First-principles data

With r2SCAN with HSE06 band edges, we obtain for v_S in orthorhombic S3Sr2Zn (Pnma, #62) (4c site (0.37, 0.25, 0.57), most favorable growth conditions for this defect) (remark: further charges may be stable) a formation energy in the +2 charge state with the Fermi level at the valence band maximum of -1.93 eV, a formation energy in the +1 charge state with the Fermi level at the valence band maximum of -0.16 eV and a formation energy in the 0 charge state with the Fermi level at the valence band maximum of 1.70 eV.

With r2SCAN+rVV10, we obtain for monoclinic BaBr8In2Pa (P2/m, #10) an E(VB) − E(VB−1) in the spin channel of the valence-band maximum of 0.78 eV and an E_VBM − E_VBM(opposite spin) of 0.76 eV.

Calculations on tetragonal CuPdV (P4/nmm, #129) with r2SCAN yield an unscreened intraband plasma energy of 4.67 eV, a smallest principal value of unscreened ħω_p of 3.93 eV, a lowest plasmon energy ħω_pl of 10.52 eV, a −ε1/ε2 at 633 nm of 0.04, an absorptance averaged over the solar spectrum in the opaque limit of 35 % and a VLT (10 nm film) of 15 %.

Calculations on trigonal BaCr2O8Sc (P-3m1, #164) with r2SCAN+U yield an interband part of Im ε(ω) at a photon energy of 3 eV of 1.8 and an interband part of Im ε(ω) at a photon energy of 5 eV of 4.3.

With r2SCAN, we obtain for the (100) surface of beta-AgVO3 (Cm) (ending in half a plane of Ag over O and O, from the bulk band edges) a surface EA of 4.83 eV.

Calculations on rhombohedral Ga2Ru2V3 (R-3m, #166) with r2SCAN yield a V 3d projected DOS at the Fermi level (states/eV per V atom) of 0.41, a Ru 4d projected DOS at the Fermi level (states/eV per Ru atom) of 0.26, a Ga 4s projected DOS at the Fermi level (states/eV per Ga atom) of 0.009 and a Ga 4p projected DOS at the Fermi level (states/eV per Ga atom) of 0.055.

In experiments on Ge (Fd-3m), the defect level above the valence band is 0.0104 eV (for B, 300 K, acceptor). In experiments on Ge (phase not stated), the defect level above the valence band is 0.0104 eV (for B, 50 to 300 K, acceptor, electrical measurements). With HSE06, we obtain for B on Ge's site in 4H-Ge (P63/mmc) (site 4e at 0 0 0.09) an E(−/0) - E_VBM of 0.02 eV and an E_CBM - E(−/0) of 0.55 eV.

With r2SCAN+rVV10 with HSE06 band edges, we obtain for C on As's site in Li2Ba2SbAs (P-6m2) an E(0/2+) - E_VBM of 0.18 eV, an E_CBM - E(0/2+) of 1.16 eV, an E(−/0) - E_VBM of 0.83 eV and an E_CBM - E(−/0) of 0.51 eV.